Within r2SCAN, YMn2GeSi (I4mm, #107) (remark: doubtful: it includes the strain energy of another functional's geometry) is found to have an enthalpy of formation of -0.57 eV/atom.
Ti2Pt8Zn3InGa2 (I4/mmm) was studied in LDA (remark: doubtful: it includes the strain energy of another functional's geometry), where its enthalpy of formation equals -0.63 eV/atom.
TaN (I41md, #109) was studied in PBEsol, where its enthalpy of formation equals -1.30 eV/atom. As measured, TaN (phase not stated) has a formation enthalpy of -58.2 kcal/mol, or -1.26 eV/atom (298 K).
Within PBEsol, ordered Mg0.4Zn0.6S (Imm2, #44) is found to have an enthalpy of formation of -1.04 eV/atom.
Within r2SCAN, Fe3CoGa (Cm) is found to have an enthalpy of formation of -0.12 eV/atom.
Ti2NbSn (Ama2) was studied in r2SCAN, where its enthalpy of formation equals -0.30 eV/atom.
ordered Ba0.5Sr0.5SnS2 (P2/m, #10) was studied in r2SCAN, where its enthalpy of formation equals -1.38 eV/atom.
SrAlGaB2O7 (R3) was studied in PBEsol, where its enthalpy of formation equals -2.63 eV/atom.